DFT results

According to DFT (PBEsol), SnSi4Ge5 in No. 44 has a unit cell volume of 452.4 Å³, a number of formula units Z of 2 and a volume per atom of 22.62 Å³.

According to DFT-LDA, ordered Sr0.5Ca0.5Br in No. 166 has a volume of the conventional unit cell (hexagonal axes, 12 atoms) of 410.8 Å³.

According to DFT (PBEsol), Pt2Pb5 in R-3m has a unit cell volume (hexagonal axes, Z = 3) of 553.7 Å³.

According to optB86b-vdW, D03 Fe3Si has a unit cell volume (16 atoms) of 172.6 Å³.

At the r2SCAN meta-GGA level, EuNiAs2 in No. 63 shows a volume of the unit cell (Z = 4) of 306.6 Å³.

According to PET-OMAD-S (machine-learned potential), ZrSi2O6 in C222 has a volume of the unit cell (Z = 2) of 308.1 Å³.

According to r2SCAN meta-GGA, LaTa2NbN6 in Cm has a volume of the conventional unit cell of 529.2 Å³, a number of atoms in the cell of 40 and a volume per atom of 13.23 Å³.

At the r2SCAN meta-GGA level, LaMnFeSn2 in No. 119 (remark: not the ground state) shows a unit cell volume of 230.4 Å³, a number of atoms in the cell of 10 and a volume per atom of 23.04 Å³.

At the r2SCAN meta-GGA level, CoPt in P4/nmm shows a conventional cell volume (Z = 2) of 52.80 Å³ and a volume per atom of 13.20 Å³.

At the r2SCAN meta-GGA level, Zr3Co3Tl in No. 63 shows a volume of the conventional unit cell of 487.2 Å³, a number of formula units Z of 4 and a volume per atom of 17.40 Å³.

At the r2SCAN meta-GGA level, Ba3CaS4 in P4/mmm shows a unit cell volume of 247.6 Å³, a number of formula units Z of 1 and a volume per atom of 30.95 Å³.

According to r2SCAN meta-GGA, Ca2YGa3 in No. 123 has a unit cell volume (Z = 1) of 142.5 Å³.

At the MACE-MPA-0 (machine-learned potential) level, Sb4O4SeTe in No. 12 shows a volume of the conventional unit cell (Z = 2) of 370.7 Å³ and a volume per atom of 18.53 Å³.

According to DFT-LDA, ordered SnS0.25Se0.5Te0.25 in No. 99 has a unit cell volume of 212.8 Å³ and a number of atoms in the cell of 8.

At the r2SCAN meta-GGA level, alpha-MnBi shows a cell volume V of 97.28 Å³, a number of formula units Z of 2 and a volume per atom of 24.32 Å³.

At the rev-vdW-DF2 level, CsCdTlCl6 in No. 149 shows a volume of the unit cell of 313.1 Å³, a number of formula units Z of 1 and a volume per atom of 34.78 Å³.